With r²SCAN+rVV10, we obtain for ThAsPo3 (P4/nmm, no. 129) a share of sunlight that a flat surface absorbs of 42 %, a plasmonic quality −ε1/ε2 at 633 nm of 0.16 and a reflectance at 633 nm of 54 %.